Computed values

r2SCAN+D3(BJ) run on IrPS₃Se (space group C2/m) finished: unit cell volume (24 atoms) = 496.3 Å³
GGA-PBE run on PbSnPBi (space group R3m) finished: unit cell volume (hexagonal axes, Z = 3) = 416.6 Å³
HSE run on GaInAu₂Hf₂ (space group P-4m2) finished: cell volume V = 127.2 Å³, number of formula units Z = 1, volume per atom = 21.20 Å³
r2SCAN+rVV10 run on Tl₂LiRbSe₂ (space group Pmc2₁) finished: cell volume (12 atoms) = 358.1 Å³
r²SCAN run on Y₄AsPSe₃ (space group P-6m2) finished: volume of the conventional unit cell = 247.9 Å³, number of formula units Z = 1
r²SCAN run on KRuF6 (space group R-3m) finished: conventional cell volume (hexagonal axes) = 357.6 Å³, number of formula units Z = 3, volume per atom = 14.90 Å³
Stillinger-Weber (force field) run on ZnCd₂SSe₂ (space group Imm2) finished: cell volume V (12 atoms) = 299.2 Å³
r2SCAN+rVV10 run on CoSrF₆ (space group R-3m) finished: conventional cell volume (hexagonal axes) = 296.9 Å³, number of formula units Z = 3